Simulation summary

WSi2N4 in R3m was studied in r2SCAN+rVV10, where its cell volume V (hexagonal axes, 21 atoms) equals 215.9 Å³.